Computed values

compound & space group & theory & result \\
\hline
monoclinic MgCN2 & C2/m & DFT-r2SCAN & unit cell volume (40 atoms) 424.4 Å³ \\
La3AgN3 & P4/mmm & DFT-r2SCAN & volume of the conventional unit cell (Z = 1) 130.2 Å³ \\
Bi11Co2O20 & P1 & r²SCAN+U & unit-cell volume 529.0 Å³; number of atoms in the cell 33 \\
zircon-type VTbO4 & - & DFT-r2SCAN & conventional cell volume (Z = 4) 322.3 Å³; volume per atom 13.43 Å³ \\
orthorhombic Rh5Hf6Mg & Immm & DFT-r2SCAN & unit cell volume 426.2 Å³; number of atoms in the cell 24 \\
monoclinic Fe2Mn & C2/m & DFT-r2SCAN & volume of the conventional unit cell (12 atoms) 147.7 Å³ \\
Ga3P2As & Cc & GFN1-xTB (tight binding) & volume of the unit cell (24 atoms) 550.7 Å³ \\
rhombohedral AgNaBr2 & R-3m & PET-OMat-S (machine-learned potential) & volume of the unit cell (hexagonal axes, 12 atoms) 314.8 Å³; volume per atom 26.23 Å³ \\
PtNi3Al4 & Pm & DFT-PBEsol & unit cell volume 101.5 Å³; number of formula units Z 1; volume per atom 12.69 Å³ \\
Fe2PdAu & P4mm & DFT-r2SCAN & volume of the unit cell 57.16 Å³; number of formula units Z 1 \\
trigonal Mo2C & P-3m1 & DFT-PBE & volume of the conventional unit cell 37.70 Å³; number of atoms in the cell 3 \\
tetragonal BaLi2AsP & I4mm & DFT-PBEsol & volume of the unit cell 203.5 Å³; number of atoms in the cell 10; volume per atom 20.35 Å³ \\
tetragonal Zr3HfO8 & I-42m & MACE-MPA-0+D3(BJ) (machine-learned potential) & volume of the conventional unit cell 274.3 Å³; number of formula units Z 2 \\
BaBeSi2Te6 & P1 & HSEsol & cell volume (10 atoms) 307.3 Å³; volume per atom 30.73 Å³ \\
monoclinic AlGa3SeTe5 & Cm & DFT-PBEsol & unit cell volume 598.8 Å³; number of atoms in the cell 20 \\
monoclinic Ta2AlLaS8 & C2 & DFT-PBE & unit-cell volume (24 atoms) 560.5 Å³ \\
monoclinic ZnCu2SiS3Te & Cm & DFT-HSE06 & volume of the conventional unit cell 320.7 Å³; number of atoms in the cell 16 \\
orthorhombic Ti2LaKO6 & Imm2 & DFT-r2SCAN & cell volume V 238.5 Å³; number of formula units Z 2 \\
orthorhombic W5TiTa2 & Pmm2 & DFT-r2SCAN & cell volume (Z = 1) 133.3 Å³; volume per atom 16.66 Å³ \\
monoclinic SrS2 & C2/c & r²SCAN+rVV10 & unit cell volume (12 atoms) 302.9 Å³ \\
orthorhombic PdNi5Ge3 & Amm2 & DFT-PBEsol & volume of the conventional unit cell (Z = 2) 218.8 Å³ \\
W & - & DFT-PBEsol & volume of the conventional unit cell 31.39 Å³; number of atoms in the cell 2 \\
hexagonal AuK2 & P6/mmm & DFT-PBEsol & unit-cell volume 96.02 Å³; number of formula units Z 1 \\
rhombohedral Fe3Cr & R-3m & DFT-PBEsol & unit cell volume (hexagonal axes) 130.0 Å³; number of atoms in the cell 12 \\
hexagonal Ta2ZrC & P63/mmc & r²SCAN+SOC & unit cell volume (Z = 2) 129.3 Å³ \\
Zr4IrPt & P4/mcc & DFT-r2SCAN & unit cell volume (12 atoms) 243.0 Å³ \\
orthorhombic LuSI & Pmmn & DFT-r2SCAN & unit cell volume (6 atoms) 204.7 Å³ \\
hexagonal In2ZnY2Li & P-6m2 & PET-OMat-S (machine-learned potential) & unit-cell volume 140.0 Å³; number of atoms in the cell 6; volume per atom 23.33 Å³ \\
monoclinic AlGaIn3P4As & Cm & PET-OMat-S+D3(BJ) (machine-learned potential) & volume of the conventional unit cell (20 atoms) 474.6 Å³ \\
cubic Sc16MnMg7O32 & P-43m & r²SCAN0 & unit-cell volume (56 atoms) 663.6 Å³ \\
ZnSe & - & Stillinger-Weber (force field) & unit cell volume 182.2 Å³; number of atoms in the cell 8 \\
monoclinic Al2Mg2Te2Se3 & C2/m & BEEF-vdW & conventional cell volume (18 atoms) 488.6 Å³ \\